DFT-r2SCAN run on Sr2Ni5Ga4 (Fmmm) finished: volume = 17.1 Å³ per atom
DFT-r2SCAN run on Sr4Ti4O11 (111) (Amm2), top layer half a layer of Ti, then Sr2O5, 2 Ti and Sr2O5 finished: work function = 2.55 eV
DFT-PBEsol run on BaSr2Pb3S6 (C2/m), on the lattice of BaCa2Pb3S6 finished: lowest optical phonon at the zone centre (negative if imaginary) = 55.82 cm⁻¹, mean electronic relative permittivity = 7.734, long-wavelength refractive index (mean over directions) = 2.781
r²SCAN+rVV10 run on C16H16FN3O4 (P-1) finished: mean Bader charge (C) = 0.40 e, mean Bader charge (H) = 0.18 e, mean Bader charge (O) = -1.18 e, mean Bader charge (N) = -1.30 e, mean Bader charge (F) = -0.69 e